Calculated properties

OFR2 run on tetragonal CuGaPt2 (#139) finished: electronic DOS in a window of about ±0.2 eV centered on the Fermi energy = 0.253 states/eV per atom, ⟨vF⟩ = 9.559 10⁵ m/s
hybrid DFT (HSE06) run on monoclinic AlAsGeSr2 (#11) finished: mean atomic volume = 30 A^3/atom
DFT (r2SCAN) run on tetragonal AuCoY2 (#123) finished: reflection dip wavelength λ_dip = 420 nm, reflectance at the dip = 38 %
DFT (r2SCAN) run on monoclinic Si5Sn2 (#12), Bi_Si center (site 2 of 5), 1 of 30 replaced (remark: doubtful) finished: total magnetic moment per cell = 0.250 Bohr magnetons, maximum local spin moment = 0.029 Bohr magnetons